Simulation summary

DFT-PBEsol gives wurtzite AlN in P63mc (under biaxial strain of -1% in the (0001) plane) a wavenumber of the lowest-lying optical phonon at the Brillouin zone centre (negative if imaginary) of 229.2 cm-1, a lattice thermal conductivity (κxx + κyy + κzz)/3 at 300 K of 338.5 W/m-K, a lattice thermal conductivity perpendicular to the c axis at 300 K of 349.8 W/m-K, a κL along the c axis at 300 K of 316.0 W/m-K and a Tr(κL)/3 at 300 K with zero isotopic mass variance of 339.0 W/m-K. Measurements on unstrained AlN (P63mc) find a thermal conductivity of 250 W/(m K) (ceramic). Measurements on unstrained AlN (hexagonal, P63mc) find a thermal conductivity of 285 W/(m K).
r2SCAN+U gives F6Hg2Mn in P-31m a density of 7.15 g/cm3 and a decomposition energy (negative if stable) of 74 meV atom⁻¹.
DFT (r2SCAN) predicts that palmierite-type Ba3O8V2 has a CBM effective mass of 2.63 mₑ.
r2SCAN+rVV10 gives CsI3Cl2 in Amm2 a net magnetization of 0.00 μB/atom.